Computed values

DFT-r2SCAN predicts that V2Fe3Zn (P4/mmm) has a shear modulus of 84.3 GPa, an E of 208 GPa, a Poisson coefficient of 0.23, a density ρ of 7.44 g/cm³, a bulk modulus of elasticity of 130 GPa and a universal elastic anisotropy index of 0.31.
DFT-r2SCAN predicts that the (110) surface of Sr3Nb2O7 (I4/mmm) has a surface energy γ of 1.18 J/m2.
DFT-r2SCAN predicts that Hf4CuP (P4/mcc) has a 450 nm reflectance of 53 %, a 550 nm reflectance of 55 %, a 633 nm reflectance of 56 % and a 650 nm reflectance of 57 %.
DFT-r2SCAN predicts that a neutral boron vacancy (VB) in Pd6Ag2B (Fm-3m) (supercell size: 36 atoms) has an avg. 1NN radial relaxation around the defect (+ outward, − inward) of -0.065 Å and a max. displacement of host atoms of 0.065 Å.
r²SCAN+rVV10 gives CsTlI4 (P2_1/c) a mean energy of the filled iodine 5p states measured from the valence band edge of -1.32 eV.
r²SCAN+U+rVV10 predicts that Tl2MgMnCl6 (P2_1/c) has an average atomic basin volume of thallium from Bader analysis of 29.8 Å^3, an average atomic basin volume of magnesium from Bader analysis of 5.4 Å^3, an average atomic basin volume of manganese from Bader analysis of 11.0 Å^3 and an average atomic basin volume of chlorine from Bader analysis of 28.1 Å^3.
DFT-HSE06 gives a vacancy of Si next to interstitial Li in alpha-quartz SiO2 (P3221) (remark: the host may rearrange around v_Si–Li_i(+1)) a net spin magnetic moment ms at defect charge +1 of 2 μ_B.
r²SCAN+rVV10 gives Ag4HgCl8 (P-1) a PDOS(EF) of silver 4d orbitals per eV per atom of Ag of 0.51, a PDOS(EF) of mercury 5d orbitals per eV per atom of Hg of 0.018 and a PDOS(EF) of chlorine 3p orbitals per eV per atom of Cl of 0.39.
DFT-r2SCAN gives FeTa3S6 (P6_322) a DOS at the Fermi level (SOC included) of 0.35 per eV per atom and an atomization energy per atom with SOC of 5.63 eV per atom.
DFT-r2SCAN gives Mg4HfZn5 (P4/mmm) an E_f of -0.11 eV per atom.
DFT-PBE gives Sb5O7I (P2_1/c) an E_f of -1.19 eV per atom.
DFT-r2SCAN predicts that keithconnite (Pd20Te7) has an E_f of -0.28 eV per atom.